Computed values

Formula	Symmetry	Functional	Energy of formation [eV/atom]
MnPdAuIn	F-43m	r2SCAN meta-GGA	-0.41